First-principles data

orthorhombic Cu₅Mg₇Y [#44]; r2SCAN; occupation n_4d per Y atom: 2.7; occupied Y 4d band centre relative to EF: -1.65 eV; occupation n_3d per Cu atom: 9.8; occupied Cu 3d band centre relative to EF: -3.10 eV
trigonal BaO₈RhV₂ [#147]; r2SCAN; energy above hull (E_hull): 66 meV per atom; cohesive energy: 5.60 eV atom⁻¹; calculated density: 4.51 g/cc
Zr2Ni2AlBi [I-42d], at 300 K; r2SCAN; cubic anharmonic force as a percentage of the harmonic force at classical thermal displacements: 12; percentage share of four-phonon interactions in the scattering of heat-conducting phonons: 2; percentage of κ_lat carried by phonon coherences: 2
cubic Cu₇In [#225], Li dopant on a Cu site (next to 10 Cu and 2 In), site fraction 1/28; HSE06 (remark: doubtful: it includes the strain energy of another functional's geometry); ΔE_sub: -0.3 eV
monoclinic KP₃Si₂ [#15], P antisite on the Si site, 8f position, fractional coordinates 0.22, 0.44, 0.63, synthesis conditions most favouring the defect; r2SCAN with HSE06 band edges; formation energy E_f of the defect with charge +1 for a Fermi level at the top of the valence band: -0.56 eV; formation energy E_f of the defect with charge 0 for a Fermi level at the top of the valence band: 1.04 eV
CuNbO3 [P21/c], O vacancy, site 4e at 0.25 0.62 0.01; HSE06 (remark: further charges may be stable); E(2+/0) - E_VBM: 1.29 eV; E_CBM - E(2+/0): 0.53 eV
TiRhP [Pnma], on the lattice of ZrRhP; r2SCAN; average nearest-neighbor distance: 2.504 Å; Ti-site bond length averaged over the 15 nearest neighbours: 2.988 Å
triclinic CoFe₄Mo₅O₃₀Sr₁₀ [#1]; r2SCAN+U; Bader partial charge averaged over Sr sites: 1.64 e; Bader partial charge averaged over Co sites: 1.45 e; Bader partial charge averaged over Fe sites: 1.60 e; Bader partial charge averaged over Mo sites: 2.85 e; Bader partial charge averaged over O sites: -1.28 e
CdSb-type AsZn, r²SCAN-relaxed geometry; an optimally tuned hybrid with spin-orbit coupling; theoretical lowest direct bandgap: 1.26 eV
tetragonal HfNb₂Ta [#123]; r2SCAN (remark: metallic, and in good metals electrons carry most of the heat); Pugh ratio (K/G): 3.72; longitudinal acoustic velocity: 4.17 km s⁻¹; shear sound velocity: 1.86 km s⁻¹; average acoustic velocity: 2.09 km s⁻¹; TD: 233 K; minimum lattice thermal conductivity: 0.61 W m⁻¹ K⁻¹
triclinic O₄₉Te₂₄ [#1]; HSE06; theoretical lowest direct bandgap: 4.03 eV
monoclinic ordered Rb₁.₅Li₀.₅UTe₃ [#12]; r2SCAN+rVV10; formation energy per atom: -1.2 eV atom⁻¹
monoclinic Pt₅Rh₅Ru₂ [#12]; r2SCAN; theoretical band gap in the presence of spin-orbit coupling: 0.00 eV
C18H12Lu2O14 [P-1], O vacancy, site 2i at 0.36 0.55 0.33, in equilibrium with the phases into which the crystal would decompose; r2SCAN+rVV10 with HSE06 band edges; ΔHf (EF = E_VBM + Eg/2): 1.83 eV
AcPO4 [P21/c]; r2SCAN shifted to the HSE06 gap; refractive index at 589 nm for light polarized along b: 1.75; refractive index approximately perpendicular to (001) at a wavelength of 589 nm: 1.76; real part of the refractive index at 589 nm with the electric field 4° off the a axis: 1.79
cubic AlCu₂Ti [#225], +1.6% isotropic strain within the (001) plane; LDA; lowest zone-centre optic mode frequency (negative when imaginary): 142.3 cm^-1
NaAcO2 [P21/c], temperature: 300; Boltzmann equation in PET-MAD, on a structure that the potential relaxed and DFT didn't; κC/(κP + κC) at 300 K (phonon BTE, ML potential): 37.00 %; four-phonon scattering rate normalized to the total rate for heat-carrying phonons at 300 K (BTE with MLP force constants): 16.0 %; phonon mean free path at 50% cumulative lattice thermal conductivity at 300 K (BTE, machine-learning potential): 4.2 nm; κL along a at 300 K (MLIP, BTE): 1.18 W m⁻¹ K⁻¹; MLIP-based phonon thermal conductivity in the b direction at 300 K from Boltzmann transport theory: 0.91 W m⁻¹ K⁻¹; phonon thermal conductivity along the c axis at 300 K from the BTE with an ML potential: 1.33 W m⁻¹ K⁻¹
orthorhombic S₅SnTb₂ [#55]; r2SCAN + SOC (remark: The undoped crystal's own electrons and holes change the coefficient by 10 μV/K or more up to 10¹⁹ per cm³ at 600 K and up to 10²⁰ at 900 K, and the second set's often at heavier doping and lower temperature too. Those values, of which some even have their sign reversed, hang on the gap, and on giving electrons and holes the same relaxation time. r2SCAN usually makes a gap too narrow. In the DFT code and without spin-orbit coupling, HSE06 gives these bands a gap of 0.93 eV); thermopower of the undoped material at 300 K assuming DOS-proportional scattering: -763 uV/K; thermopower of the undoped material at 600 K assuming DOS-proportional scattering: -386 uV/K; thermopower of the undoped material at 900 K assuming DOS-proportional scattering: -260 uV/K
PdAu6Al [I4/mmm]; PBEsol; density of states N(E) averaged over approximately EF ± 0.2 eV: 0.299 states/eV per atom; VRH shear modulus G: 34.67 GPa; Young's modulus (Voigt–Reuss–Hill average): 97.47 GPa; stiffness matrix element C11: 204.0 GPa; stiffness matrix element C12: 168.6 GPa; stiffness matrix element C13: 152.5 GPa
triclinic C₂₄H₃₂N₂NiO₁₀ [#2]; r2SCAN+rVV10; size of the Ni NMR quadrupolar coupling CQ: 8.33 MHz; position of the highest-frequency peak in the nickel NQR spectrum: 4.56 MHz
monoclinic MnPt₄ [#12]; r2SCAN; Bader partial charge averaged over Mn sites: 1.13 e; Bader partial charge averaged over Pt sites: -0.28 e
monoclinic LaO₁₂Y₇ [#15], Y monovacancy, 4e site, x = 0, y = 0.72, z = 0.25, in the growth limit that most favours the defect; r2SCAN with HSE06 band edges (remark: further charges may be stable); ΔHf (EF = E_VBM + Eg/2): 2.26 eV
tetragonal FeMnZn₆ [#123]; r2SCAN; elastic stiffness C11: 184 GPa; elastic stiffness C12: 40.0 GPa; elastic stiffness C13: 94.3 GPa; elastic stiffness C33: 140 GPa; elastic stiffness C44: 78.4 GPa; elastic stiffness C66: 40.3 GPa
tetragonal ordered AlP₀.₂₅As₀.₇₅ [#115]; HSE06; theoretical bandgap: 2.0 eV
trigonal PtS₃Se₅Ti₃ [#156]; rVV10; formation energy per atom: -1.0 eV atom⁻¹
triclinic ordered Rb₀.₅Li₀.₅CoBr₄ [#2]; r2SCAN+U+rVV10; theoretical bandgap: 0.9 eV
K-phase NO₂SiY [#15], C dopant on a N site, 8f site, fractional coordinates 0.04, 0.05, 0.87; r2SCAN with HSE06 band edges (remark: By its imaginary polar vibration the perfect crystal would distort at 0 K, and these numbers are for the undistorted form); PL FWHM (300 K, electron capture, initial charge 0): 0.74 eV
Ga2B2N3Sb [R3m]; PBEsol; formation energy per atom: -0.1 eV atom⁻¹
cubic LaMn₄P₁₂ [#204]; r2SCAN; plasma energy: 1.45 eV; RMS Fermi velocity: 2.26 ×10⁵ m/s; ρ0λ product: 58.5 ×10⁻¹⁶ Ω m²; spin polarization P of the electric current: -83 %
tetragonal AuHfSc [#99]; r2SCAN; N(EF): 0.70 per eV per atom
Ga4Al2As3Bi3 [P3m1]; PBEsol; VRH shear modulus G: 25.14 GPa; Young's modulus (Voigt–Reuss–Hill average): 65.00 GPa; stiffness matrix element C11: 87.95 GPa; stiffness matrix element C12: 39.14 GPa; stiffness matrix element C13: 29.19 GPa; stiffness matrix element C33: 99.74 GPa
monoclinic Cl₄LiPbRb [#11]; r2SCAN+rVV10; principal EFG component Vzz at the Rb site: -2.75 ×10²¹ V/m²; asymmetry parameter of the electric field gradient at Rb: 0.18; size of the Rb NMR quadrupolar coupling CQ: 8.88 MHz; position of the highest-frequency peak in the rubidium NQR spectrum: 4.46 MHz; principal EFG component Vzz at the Li site: -0.029 ×10²¹ V/m²; asymmetry parameter of the electric field gradient at Li: 0.25